Mn2FeSe4 in I-42m, double counting: fixed, kelvin: 600 / PBEsol+DMFT at 600 K with a fixed double counting, paramagnetic / DMFT bandgap E$_{g}$ in the PM phase: 0.0 eV / maximum persistent local moment μ$_{loc}$ (one Cartesian component, paramagnetic DMFT): 4.0 Bohr magnetons / highest DMFT-calculated instantaneous local moment along the quantization axis: 4.16 Bohr magnetons
monoclinic BeMgS$_{4}$ in P2$_{1}$/c / DFT (r2SCAN) / D$_{calc}$: 2.71 g cm⁻³ / energy relative to the most stable decomposition products: 191 meV/atom / atomisation energy per atom: 3.66 eV/atom
rhombohedral ZnCuBa$_{3}$Sb$_{3}$ in R3 / hybrid DFT (HSE06) / calculated band gap E$_{g}$: 0.72 eV
Mg3SbN in Pm-3m / r2SCAN+rVV10 / formation enthalpy: -0.78 eV/atom
tetragonal SnZn$_{2}$HgPd$_{4}$ in P4/mmm / DFT (r2SCAN) / formation enthalpy: -0.44 eV/atom
hexagonal Ga$_{2}$Mg in P$\bar{6}$2m / DFT (PBEsol) / formation enthalpy: -0.14 eV/atom; vs experiment: Ga2Mg (phase not stated): formation enthalpy = -27.72 kJ/mol (derived from measured fusion and liquid mixing enthalpies, fusion and mixing calorimetry)
tetragonal Cu$_{2}$NaSb$_{2}$ in I4/mmm / r2SCAN+rVV10 / D$_{calc}$: 6.24 g cm⁻³ / energy relative to the most stable decomposition products: 44 meV/atom / atomisation energy per atom: 3.13 eV/atom / N(E$_{F}$): 0.22 per eV per atom
orthorhombic InScOCl$_{2}$ in Cmcm / hybrid DFT (HSE06) / calculated band gap E$_{g}$: 3.29 eV
monoclinic MgMoO$_{4}$·H$_{2}$O in C2/c / DFT (r2SCAN) / E$_{ST}$ (electron): 1.00 eV / electron polaron level depth (E$_{CBM}$ − ε$_{pol}$): 2.27 eV / depth of the small electron polaron state localised on molybdenum: 2.27 eV
cubic AuCaSb in F$\bar{4}$3m, temperature: 300 / a constant relaxation time in r2SCAN with spin-orbit coupling / undoped Seebeck coefficient at 300 K: -48 μV K⁻¹
Cs2W2O7 in C2/c / DFT (r2SCAN) / static relative permittivity: 5.4
trigonal TlNO$_{2}$ in P3$_{1}$ / DFT (PBEsol) / formation enthalpy: -0.45 eV/atom; vs experiment: TlNO2 (cubic, Pm-3m): formation enthalpy = -142 kJ/mol (298 K)